Simulation summary

SrCu(SeO4)2 (P-1)
functional: r²SCAN+U
Sr-site Vzz: 2.73 ×10²¹ V/m²
asymmetry parameter η of the Sr EFG tensor: 0.89
Sr quadrupolar coupling constant CQ (absolute value): 20.1 MHz
highest ν_NQR(Sr): 3.13 MHz
Cu-site Vzz: -23.1 ×10²¹ V/m²
asymmetry parameter η of the Cu EFG tensor: 0.10